DFT results

| compound | space group | method | remark | result |
|---|---|---|---|---|
| MgYPt2Si2 | P-3m1 | LDA | - | unit cell volume (Z = 1) 100.5 Å³ |
| ordered MgSe0.5Te0.5 | R3m | PBEsol | - | unit cell volume (hexagonal axes) 354.9 Å³; number of atoms in the cell 12 |
| ReVS3Se | P3m1 | LDA | - | unit cell volume (6 atoms) 97.07 Å³ |
| CuCd2GaO4 | I-42m | r²SCAN | - | unit cell volume (Z = 2) 221.8 Å³ |
| YCl3 | C2/m | r²SCAN+D3(BJ) | - | unit cell volume 479.0 Å³; number of atoms in the cell 16 |
| Cu3In | P63/mmc | r²SCAN | - | unit cell volume 111.2 Å³; number of atoms in the cell 8 |
| MgMnGe2O6 | C2/c | r²SCAN+U | - | unit cell volume 454.8 Å³; number of atoms in the cell 40 |
| ScAsSe3 | R3m | vdW-DF-cx | - | unit cell volume (hexagonal axes, 15 atoms) 341.8 Å³ |
| Li3LaAs2 | P-3m1 | PBEsol | - | unit cell volume (Z = 1) 112.0 Å³ |
| Nb5Pb | Cmmm | LDA | - | unit cell volume 218.7 Å³; number of atoms in the cell 12 |
| AgAuB2S4 | I-4 | PBEsol | - | unit cell volume 250.0 Å³; number of atoms in the cell 16 |
| Rb2SnBr5Cl | I4mm | PET-OMat-S+D3(BJ) (machine-learned potential) | - | unit cell volume 600.4 Å³; number of atoms in the cell 18; volume per atom 33.36 Å³ |
| La3GeSe2 | C2/m | PBEsol | - | unit cell volume (12 atoms) 338.0 Å³ |
| cubic NO2 | Im-3 | PBEsol+D3(BJ) | - | unit cell volume 483.0 Å³; number of atoms in the cell 36 |
| RuPd2NiGe4 | Pm | MACE-MPA-0 (machine-learned potential) | - | unit cell volume (Z = 1) 123.7 Å³ |
| CuAgGaBO4 | I-4 | HSE06 | - | unit cell volume 167.8 Å³; number of atoms in the cell 16 |
| HfMo6P4 | P-6m2 | MACE-MPA-0 (machine-learned potential) | - | unit cell volume 159.9 Å³; number of atoms in the cell 11 |
| SrAg2SiTe4 | I222 | r²SCAN | - | unit cell volume 497.3 Å³; number of formula units Z 2 |
| V4Mn7NiGa4 | P-43m | PBEsol | doubtful | unit cell volume 187.6 Å³; number of formula units Z 1 |
| HfZr3S8 | I-42m | MACE-MPA-0 (machine-learned potential) | - | unit cell volume 503.4 Å³; number of formula units Z 2; volume per atom 20.97 Å³ |
| Ta7Pd | Pm-3 | PBEsol | - | unit cell volume 139.8 Å³; number of atoms in the cell 8 |
| Hg2CrO4 | I4/mmm | PBE | - | unit cell volume (Z = 2) 183.1 Å³ |
| 10H-SiC | P3m1 | r²SCAN | - | unit cell volume (20 atoms) 207.6 Å³ |
| CoPtNi2 | I-4m2 | MACE-MPA-0 (machine-learned potential) | - | unit cell volume 98.12 Å³; number of atoms in the cell 8; volume per atom 12.26 Å³ |